Crystal & Space group & Method & Result \\
\hline
LaRhSi3 & I4mm & HSE06 & unit cell volume 178.0 Å³; number of atoms in the cell 10 \\
silica (SiO₂) & Pna2₁ & vdW-DF3-opt2 & unit cell volume (12 atoms) 170.0 Å³ \\
Ag₂SiTe₃ & Cm & r²SCAN & unit cell volume (24 atoms) 740.6 Å³ \\
higher manganese silicide Mn₁₅Si₂₆ & - & GGA-PBE & unit cell volume 1960 Å³; number of atoms in the cell 164 \\
V₂CN & P3m1 & PET-MAD-S 1.6 (machine-learned potential) & unit cell volume (12 atoms) 105.4 Å³ \\
Hf2O(PO4)2 & Cmce & r²SCAN & unit cell volume (Z = 4) 679.1 Å³ \\
ZnScNb₂N₅ & R3m & r²SCAN & unit cell volume (hexagonal axes, Z = 3) 296.5 Å³; volume per atom 10.98 Å³ \\
CuCoF₆ & Imma & r2SCAN+U & unit cell volume (32 atoms) 506.9 Å³ \\
VPd₆In & P4/mmm & rVV10 & unit cell volume (8 atoms) 127.2 Å³ \\
InTi₂AlSb₄ & R3m & r2SCAN+rVV10 & unit cell volume (hexagonal axes) 679.9 Å³; number of atoms in the cell 24 \\
Ag₂CdSiTeS₃ & Cm & r²SCAN & unit cell volume (16 atoms) 386.6 Å³ \\
Hf2O & Pnnm & r²SCAN & unit cell volume 91.43 Å³; number of atoms in the cell 6 \\
scheelite-type strontium molybdate & - & r2SCANh & unit cell volume (24 atoms) 349.2 Å³ \\
CsCl-type NiMn & - & LDA & unit cell volume (Z = 1) 22.62 Å³; volume per atom 11.31 Å³ \\
scheelite-type potassium pertechnetate & - & GGA-PBEsol & unit cell volume (Z = 4) 402.6 Å³ \\
Mg₂NiCo₂Se₅ & P4̄m2 & r²SCAN & unit cell volume (Z = 2) 459.6 Å³ \\